First-principles data

Q: What does diffusion Monte Carlo on cohesion (with LDA's fixed nodes, against r2SCAN+rVV10) give for Sr₃Si₂As₄ in #15?
A: The DMC correction to E_coh is -0.25 eV/atom.

Q: What does diffusion Monte Carlo on cohesion (with LDA's fixed nodes, against r2SCAN) give for RbSrCl₃ in #148?
A: The DMC correction to E_coh is 0.02 eV/atom.

Task: estimate the diffusion Monte Carlo on cohesion (with LDA's fixed nodes, against r2SCAN) result for Mg₂AsN₃ in #36.
Answer: DMC correction to E_coh 0.03 eV/atom

Q: What does diffusion Monte Carlo on cohesion (with LDA's fixed nodes, against r2SCAN) give for BaBOF3 in P21/c?
A: The DMC correction to E_coh is -0.09 eV/atom.